{"compound": "orthorhombic B2O3", "space_group": "Fdd2", "method": "DFT-HSE06", "unit cell volume [Å³]": 521.6, "number of atoms in the cell": 40}
{"compound": "ScNiCu", "space_group": "Cmcm", "method": "r2SCAN+rVV10", "unit-cell volume (12 atoms) [Å³]": 172.3}
{"compound": "cubic PuRh3", "space_group": "Pm-3m", "method": "DFT-r2SCAN", "volume of the unit cell [Å³]": 64.84, "number of formula units Z": 1}
{"compound": "monoclinic OSc2Se2", "space_group": "C2/m", "method": "DFT-r2SCAN", "conventional cell volume (Z = 4) [Å³]": 405.6}
{"compound": "monoclinic Ca3NbO4", "space_group": "P2/c", "method": "HISS", "unit cell volume (Z = 2) [Å³]": 200.2}
{"compound": "TlAg5Se3", "space_group": "Cmcm", "method": "DFT-PBE", "volume of the unit cell (36 atoms) [Å³]": 835.6}
{"compound": "Sc2PAs", "space_group": "R-3m", "method": "DFT (LDA)", "unit-cell volume (hexagonal axes) [Å³]": 220.5, "number of formula units Z": 3}
{"compound": "cubic HoIr2", "space_group": "Fd-3m", "method": "LAK", "volume of the conventional unit cell [Å³]": 434.9, "number of atoms in the cell": 24, "volume per atom [Å³]": 18.12}
{"compound": "orthorhombic Co3Mn2Si", "space_group": "Cmmm", "method": "DFT-r2SCAN", "unit cell volume (24 atoms) [Å³]": 267.4}
{"compound": "orthorhombic BiLuO2Se", "space_group": "Cmcm", "method": "HSE06+D3", "conventional cell volume [Å³]": 334.8, "number of formula units Z": 4, "volume per atom [Å³]": 16.74}
{"compound": "LaIr4B4", "space_group": "P42/n", "method": "MACE-MPA-0 (machine-learned potential)", "unit cell volume [Å³]": 238.8, "number of formula units Z": 2, "volume per atom [Å³]": 13.27}
{"compound": "C12H14N4O3", "space_group": "P-1", "method": "r2SCAN+rVV10", "conventional cell volume [Å³]": 598.0, "number of atoms in the cell": 66}
{"compound": "Ta2W4Ti", "space_group": "R-3m", "method": "EAM (force field)", "cell volume V (hexagonal axes, Z = 3) [Å³]": 350.2}
{"compound": "monoclinic Gd2O5Sn", "space_group": "Cm", "method": "r2SCAN+rVV10", "unit cell volume [Å³]": 1775, "number of formula units Z": 16}
{"compound": "tetragonal Co2Sn2Sr", "space_group": "I4/mmm", "method": "DFT-HSE06", "unit cell volume [Å³]": 207.5, "number of atoms in the cell": 10}
{"compound": "tetragonal FKRb2Te", "space_group": "P4/mmm", "method": "PBEsol+D3(BJ)", "cell volume (Z = 1) [Å³]": 147.1}
{"compound": "orthorhombic Al2InN6Sc3", "space_group": "Pmmm", "method": "DFT-PBEsol", "volume of the unit cell (12 atoms) [Å³]": 126.9, "volume per atom [Å³]": 10.57}
{"compound": "HfNb7N8", "space_group": "P2/m", "method": "PET-OMat-S (machine-learned potential)", "unit cell volume [Å³]": 178.7, "number of atoms in the cell": 16}
{"compound": "tetragonal CrMn2NSb", "space_group": "P4/mmm", "method": "DFT-r2SCAN", "cell volume (5 atoms) [Å³]": 72.60, "volume per atom [Å³]": 14.52}
{"compound": "SnGeO4", "space_group": "Cmmm", "method": "DFT-PBEsol", "unit cell volume [Å³]": 129.5, "number of atoms in the cell": 12}
{"compound": "tetragonal AlMg6Sn", "space_group": "P4/mmm", "method": "DFT-r2SCAN", "cell volume [Å³]": 170.4, "number of atoms in the cell": 8}
{"compound": "tetragonal AlGa3P4", "space_group": "P-4m2", "method": "r2SCAN+D3(BJ)", "unit cell volume [Å³]": 160.5, "number of formula units Z": 1}
{"compound": "tetragonal Al4Fe3Mn2", "space_group": "I4/mmm", "method": "DFT-r2SCAN", "cell volume V (Z = 2) [Å³]": 233.6, "volume per atom [Å³]": 12.98}
{"compound": "half-Heusler AuScSn", "space_group": "F-43m", "method": "AM05", "unit-cell volume [Å³]": 264.3, "number of atoms in the cell": 12}